DFT results

Task: estimate the r2SCAN+rVV10 result for InSbO₃ (R3̄).
Answer: electron effective mass m* 1.40 m_0

Task: estimate the r2SCAN result for Sr₄N₂IF (R3̄m).
Answer: electron effective mass m* 0.38 m_0

Task: estimate the PBEsol result for Fr₂NaBiH₂F₄ (I4/mmm).
Answer: electron effective mass m* 0.61 m_0

Task: estimate the r2SCAN result for GeSi₇ (P4̄3m).
Answer: electron effective mass m* 0.40 m_0